At the GGA-PBEsol level, Ca2SiTe3Se [Amm2] shows a mean Te NN distance of 2.736 Å.